rhombohedral HfNbV<sub>3</sub>Mo in R3m, spin-orbit: if heavy by Eliashberg theory (on r²SCAN's linear response, with PBEsol's spin-orbit correction) => superconducting critical temperature T<sub>c</sub> (isotropic Migdal–Eliashberg, r2SCAN, with any spin–orbit coupling correction) 6.3 K, anisotropic Eliashberg Tc with the r2SCAN functional (incl. SOC correction, if any) 7.5 K, electron-phonon coupling constant 0.74, α²F-weighted log-average phonon energy from r2SCAN, including any correction for SOC 18.7 meV, linear specific heat coefficient γ<sub>el</sub> (r2SCAN, incl. any SOC correction) 41.02 mJ/(mol K²), clean-limit London penetration depth (r2SCAN, with any spin-orbit correction) 81 nm
tetragonal Zr<sub>2</sub>Nb<sub>12</sub>N in P4mm, spin-orbit: if heavy by isotropic Eliashberg theory in r²SCAN => superconducting critical temperature T<sub>c</sub> (isotropic Migdal–Eliashberg, r2SCAN, with any spin–orbit coupling correction) 14.4 K